Simulation summary

We ran r²SCAN+U on Fr₂RbNiF₆ in I4/mmm, No. 139 and found that its magnetization M is 0.10 μ_B/atom.
We ran DFT (r2SCAN) on CuMg(SO4)2 in P21/c and found that its conduction-band effective mass is 12.00 m₀.
We ran r²SCAN+U+rVV10 on InTiVBr6 in C2 and found that its VBM-referenced center of mass of the occupied V 3d partial DOS is -1.04 eV, its number of 4p electrons per bromine atom in filled states is 5.4 and its VBM-referenced center of mass of the occupied Br 4p partial DOS is -3.27 eV.
We ran r²SCAN+rVV10 on KAgYBr6 in C2 and found that its E(VB) − E(VB−1) in the spin channel of the valence-band maximum is 0.12 eV.
When amorphous Si₀.₁₅₂C₀.₆₇₄N₀.₁₇₄:H (8 at.% H, ρ = 2.370 g/cm³) is calculated with r²SCAN+rVV10 (remark: a learned potential made the glass; this method failed its lab check; its conductivities tend to be low), the AF thermal conductivity at 100 K is 0.406 W/(m·K), the AF thermal conductivity at 150 K is 0.672 W/(m·K), the AF thermal conductivity at 200 K is 0.900 W/(m·K), the AF thermal conductivity at 250 K is 1.08 W/(m·K), the AF thermal conductivity at 400 K is 1.44 W/(m·K) and the AF thermal conductivity at 500 K is 1.57 W/(m·K).
When K2Co(SeO4)2·6H2O in P21/c is calculated with r²SCAN+U shifted to the HSE06 gap, the direct optical absorption onset E_onset at 1 μm⁻¹ is 6.10 eV, the calculated absorption onset relative to the band gap is 1.44 eV, the direct optical absorption onset E_onset at 10 μm⁻¹ is 6.94 eV, the α_direct at λ = 589 nm is 0.00 per μm and the η_max of an ideal 0.5 μm thick solar cell (direct transitions only) is 0.0 %.
We ran r²SCAN+U on Ba₃Ta₂MoO₉ in P3̄m1, No. 164 (at T = 300 K) and found that its heat-carrier mean free path (median) is 40 nm, its median group speed of heat-conducting phonon modes is 2.8 km/s and its median relaxation time τ of the heat carriers is 14 ps.
We ran DFT (PBEsol) on MnCo7 in Fm-3m and found that its mean atomic volume is 10.5 Å3/atom.